1. Sc4Se3Te3 in Pm, No. 6: PBE+D3(BJ) volume of the conventional unit cell 460.5 Å³, number of formula units Z 2, volume per atom 23.03 Å³
2. Ba6SnGeO2 in Fm-3m: r2SCAN volume of the conventional unit cell 1276 Å³, number of atoms in the cell 40, volume per atom 31.91 Å³
3. SnMgP2 in Ima2, No. 46: PBE+D3 volume of the conventional unit cell (16 atoms) 458.8 Å³, volume per atom 28.67 Å³
4. Re3SnS6Se2 in P3m1: rVV10 volume of the conventional unit cell 247.2 Å³, number of formula units Z 1
5. Sr(N3)2 in Fddd: HSE06 volume of the conventional unit cell (Z = 8) 853.4 Å³, volume per atom 15.24 Å³
6. Ta15Pb2O32 in R-3, No. 148: r2SCAN volume of the conventional unit cell (hexagonal axes, 147 atoms) 1875 Å³
7. LaHg2 in P6/mmm: PW91 volume of the conventional unit cell 81.40 Å³, number of formula units Z 1
8. NbTaK2O6 in P4mm, No. 99: PBE volume of the conventional unit cell 132.2 Å³, number of formula units Z 1, volume per atom 13.22 Å³
9. NiHg in Pm-3m, No. 221: WC volume of the conventional unit cell 29.13 Å³, number of formula units Z 1, volume per atom 14.56 Å³
10. AlPO2S2 in P1: r2SCAN volume of the conventional unit cell (6 atoms) 115.6 Å³
11. BeCu in R-3m, No. 166: r2SCAN volume of the conventional unit cell (hexagonal axes) 173.7 Å³, number of atoms in the cell 18
12. B2 TiNi in Pm-3m: r2SCAN volume of the conventional unit cell (2 atoms) 26.68 Å³
13. Cr2HfN in Cm, No. 8: r2SCAN (remark: doubtful) volume of the conventional unit cell (Z = 4) 215.4 Å³, volume per atom 13.46 Å³
14. LiSbO3 in R-3: r2SCAN volume of the conventional unit cell (hexagonal axes) 339.6 Å³, number of atoms in the cell 30, volume per atom 11.32 Å³
15. InAlSe2 in I4/mcm: MS2 volume of the conventional unit cell 404.4 Å³, number of atoms in the cell 16, volume per atom 25.27 Å³
16. zinc-blende CdTe in F-43m, No. 216: r2SCAN volume of the conventional unit cell 280.1 Å³, number of atoms in the cell 8, volume per atom 35.01 Å³